Computed values

## HgZn2Se3 (Cc)
r2SCAN and r2SCAN+rVV10 results
remark: signs depend on the cell's orientation
ions' part of the Pockels coefficient (r33): -3.54 pm/V
ions' part of the Pockels coefficient (r21): -2.06 pm/V
ions' part of the Pockels coefficient (r62): -1.28 pm/V
ions' part of the Pockels coefficient (r23): 2.06 pm/V
ions' part of the Pockels coefficient (r11): 0.82 pm/V
ions' part of the Pockels coefficient (r51): 1.24 pm/V

## AgZn2GaSe4 (I-42m)
DFT-r2SCAN results
remark: signs depend on the cell's orientation
ions' part of the Pockels coefficient (r41): 0.53 pm/V
ions' part of the Pockels coefficient (r63): 0.33 pm/V

## MgZnS2 (Pna21)
DFT-r2SCAN results
remark: signs depend on the cell's orientation
ions' part of the Pockels coefficient (r33): 0.30 pm/V
ions' part of the Pockels coefficient (r42): -0.02 pm/V
ions' part of the Pockels coefficient (r51): -0.06 pm/V
ions' part of the Pockels coefficient (r13): -0.08 pm/V
ions' part of the Pockels coefficient (r23): -0.10 pm/V

## BrMoS (F-43m)
DFT-r2SCAN results
remark: signs depend on the cell's orientation
ions' part of the Pockels coefficient (r41): -0.69 pm/V